First-principles data

Al1 In6 N7 (I4/mmm, #139)
functional: PET-OMat-S (machine-learned potential)
c44: 123.3 GPa
Poisson's ratio (Hill): 0.251
vL (polycrystal): 6.088 km s⁻¹
isotropic aggregate VS: 3.511 km s⁻¹
Debye temperature derived from elastic moduli: 499.9 K

Be1 Mn3 O6 (R3, #146)
functional: PET-OMat-S (machine-learned potential)
c44: 30.50 GPa
Poisson's ratio (Hill): 0.296
vL (polycrystal): 6.813 km s⁻¹
isotropic aggregate VS: 3.667 km s⁻¹
Debye temperature derived from elastic moduli: 560.1 K

Au3 Nb1 (P4/mmm, #123)
functional: PET-MAD-S 1.6 (machine-learned potential)
c44: 42.78 GPa
Poisson's ratio (Hill): 0.371
vL (polycrystal): 3.424 km s⁻¹
isotropic aggregate VS: 1.552 km s⁻¹
Debye temperature derived from elastic moduli: 199.5 K

Cu1 Nb1 Ru2 (P4/mmm, #123)
functional: PET-OMat-S (machine-learned potential)
c44: 149.2 GPa
Poisson's ratio (Hill): 0.296
vL (polycrystal): 5.833 km s⁻¹
isotropic aggregate VS: 3.140 km s⁻¹
Debye temperature derived from elastic moduli: 429.5 K

Au2 Pd1 Zn3 Zr3 (P-62m, #189)
functional: MACE-MPA-0 (machine-learned potential)
c44: 51.07 GPa
Poisson's ratio (Hill): 0.365
vL (polycrystal): 4.073 km s⁻¹
isotropic aggregate VS: 1.879 km s⁻¹
Debye temperature derived from elastic moduli: 239.8 K

CuTlTe2 (P-4m2)
functional: PBEsol+D3(BJ)
c44: 23.67 GPa
Poisson's ratio (Hill): 0.357
vL (polycrystal): 3.172 km s⁻¹
isotropic aggregate VS: 1.494 km s⁻¹
Debye temperature derived from elastic moduli: 162.3 K

Cu1 In1 Pd2 Sc4 (R-3m, #166)
functional: MACE-MPA-0 (machine-learned potential)
c44: 24.24 GPa
Poisson's ratio (Hill): 0.321
vL (polycrystal): 4.381 km s⁻¹
isotropic aggregate VS: 2.248 km s⁻¹
Debye temperature derived from elastic moduli: 280.2 K

Ca1 Mg8 Rh4 (I4/mmm, #139)
functional: PBEsol
c44: 24.79 GPa
Poisson's ratio (Hill): 0.306

Al1 S3 Y4 (I4/mmm, #139), lattice fixed to that of Y4InS3
functional: PET-OMat-S (machine-learned potential)
c44: 28.72 GPa
Poisson's ratio (Hill): 0.232
vL (polycrystal): 5.210 km s⁻¹
isotropic aggregate VS: 3.076 km s⁻¹
Debye temperature derived from elastic moduli: 354.1 K

Mg1 Nb1 Ru2 (Fm-3m, #225)
functional: r2SCAN
c44: 87.41 GPa
Poisson's ratio (Hill): 0.308
vL (polycrystal): 6.057 km s⁻¹
isotropic aggregate VS: 3.192 km s⁻¹
Debye temperature derived from elastic moduli: 429.6 K

Au2 Pd1 Sn4 (R-3m, #166)
functional: SevenNet-0 (machine-learned potential)
remark: doubtful: it relaxed to a cell whose proportions differ from the given one's by over 8%
c44: 12.34 GPa
Poisson's ratio (Hill): 0.439
vL (polycrystal): 2.789 km s⁻¹
isotropic aggregate VS: 0.920 km s⁻¹
Debye temperature derived from elastic moduli: 108.2 K

Fe3 Hf2 Mn1 Zr2 (P4/mmm, #123), (4+4) SL
functional: MACE-MPA-0 (machine-learned potential)
c44: 57.51 GPa
Poisson's ratio (Hill): 0.282
vL (polycrystal): 4.838 km s⁻¹
isotropic aggregate VS: 2.667 km s⁻¹
Debye temperature derived from elastic moduli: 352.6 K

C1 Mo3 N3 Zr1 (P3m1, #156)
functional: SevenNet-l3i5 (machine-learned potential)
c44: 94.55 GPa
Poisson's ratio (Hill): 0.365
vL (polycrystal): 7.723 km s⁻¹
isotropic aggregate VS: 3.564 km s⁻¹
Debye temperature derived from elastic moduli: 540.9 K

Ag1 Li3 Sc4 Se8 (P-3m1, #164), lattice fixed to that of Li3AgLu4Se8
functional: PET-OMAD-S (machine-learned potential)
c44: 16.05 GPa
Poisson's ratio (Hill): 0.242
vL (polycrystal): 3.919 km s⁻¹
isotropic aggregate VS: 2.286 km s⁻¹
Debye temperature derived from elastic moduli: 270.8 K

Ba1 La3 (P4/mmm, #123)
functional: PET-MAD-S 1.6 (machine-learned potential)
c44: 9.92 GPa
Poisson's ratio (Hill): 0.355
vL (polycrystal): 2.192 km s⁻¹
isotropic aggregate VS: 1.040 km s⁻¹
Debye temperature derived from elastic moduli: 101.1 K

Pt4 Si3 Sr2 (I-4m2, #119)
functional: PET-OMat-S (machine-learned potential)
c44: 46.88 GPa
Poisson's ratio (Hill): 0.360
vL (polycrystal): 3.921 km s⁻¹
isotropic aggregate VS: 1.836 km s⁻¹
Debye temperature derived from elastic moduli: 227.2 K

TiZr2Al (I4/mmm)
functional: PET-MAD-S 1.6 (machine-learned potential)
c44: 57.81 GPa
Poisson's ratio (Hill): 0.292
vL (polycrystal): 5.302 km s⁻¹
isotropic aggregate VS: 2.876 km s⁻¹
Debye temperature derived from elastic moduli: 353.8 K

C6 Ge3 Sn1 (I-4m2, #119)
functional: PET-OMAD-S (machine-learned potential)
c44: 125.2 GPa
Poisson's ratio (Hill): 0.240
Vickers hardness (empirical model): 16.73 GPa
vL (polycrystal): 7.355 km s⁻¹
isotropic aggregate VS: 4.301 km s⁻¹
Debye temperature derived from elastic moduli: 632.2 K

F6 Mo1 P1 (R-3, #148)
functional: MACE-MPA-0 (machine-learned potential)
remark: doubtful: it relaxed to a cell whose proportions differ from the given one's by over 8%
c44: 29.12 GPa
Poisson's ratio (Hill): 0.225
vL (polycrystal): 4.836 km s⁻¹
isotropic aggregate VS: 2.880 km s⁻¹
Debye temperature derived from elastic moduli: 372.1 K